crystal; symmetry; functional; remark; result
CrYS3; #62; r2SCAN+rVV10; -; net moment per formula unit 0.00 μB
Mn12Ge4N3; #83; r²SCAN; -; total magnetic moment 0.00 μB per formula unit
Pt2Ca2Ge; #15; GGA-PBE; -; magnetic moment 0.00 μB/formula unit
Ba4Tc3O12; R-3m; GGA-PBEsol; -; magnetic moment 0.26 μB per formula unit
Cr2BaO4; #59; r2SCAN+U; -; magnetic moment 0.00 μB/formula unit
PbGaFe; #216; HSEsol; not the ground state; total magnetic moment 2.62 μB per formula unit
chromium disulfide (CrS2); #122; HSE; -; net moment 2.00 μB/formula unit
UY3Tl4S8; #166; r2SCAN+rVV10; -; net magnetic moment 0.00 μB per formula unit